{"formula": "cadmium indium tin arsenide CdIn2SnAs4", "sg": "I-42m", "xc": "PET-OMat-S (machine-learned potential)", "volume of the conventional unit cell [Å³]": 474.2, "number of atoms in the cell": 16}
{"formula": "ZnTlAs3O6", "sg": "R3", "xc": "HSE06", "volume of the conventional unit cell (hexagonal axes, 33 atoms) [Å³]": 607.2}
{"formula": "ZnMoCl4", "sg": "C2/m", "xc": "r2SCAN+U+rVV10", "volume of the conventional unit cell [Å³]": 597.4, "number of atoms in the cell": 24}
{"formula": "Li4CaP2", "sg": "R-3m", "xc": "optB88-vdW", "volume of the conventional unit cell (hexagonal axes) [Å³]": 352.0, "number of formula units Z": 3}
{"formula": "tungsten molybdenum telluride WMoTe4", "sg": "P-6m2", "xc": "PBEsol+D3(BJ)", "volume of the conventional unit cell [Å³]": 136.6, "number of formula units Z": 1}
{"formula": "rock-salt vanadium nitride", "sg": "Fm-3m", "xc": "PBEsol", "volume of the conventional unit cell [Å³]": 68.03, "number of formula units Z": 4}
{"formula": "tungsten silver selenide W6AgSe8", "sg": "R-3", "xc": "r2SCAN", "volume of the conventional unit cell (hexagonal axes) [Å³]": 950.5, "number of atoms in the cell": 45, "volume per atom [Å³]": 21.12}
{"formula": "Ti15Mo6Al7 intermetallic", "sg": "R-3", "xc": "PBEsol", "volume of the conventional unit cell (hexagonal axes) [Å³]": 1314, "number of formula units Z": 3}
{"formula": "sodium gallium chromium oxide NaGaCr2O8", "sg": "C2/m", "xc": "SevenNet-l3i5 (machine-learned potential)", "volume of the conventional unit cell (24 atoms) [Å³]": 338.1}
{"formula": "Th7Ni3", "sg": "P63mc", "xc": "r2SCAN", "volume of the conventional unit cell [Å³]": 518.0, "number of atoms in the cell": 20}
{"formula": "niobium diselenide", "sg": "Fmm2", "xc": "HSE06+D3(BJ)", "volume of the conventional unit cell [Å³]": 245.2, "number of atoms in the cell": 12}
{"formula": "ordered MgS0.5Te0.5", "sg": "P-4m2", "xc": "PBEsol", "volume of the conventional unit cell [Å³]": 109.8, "number of atoms in the cell": 4}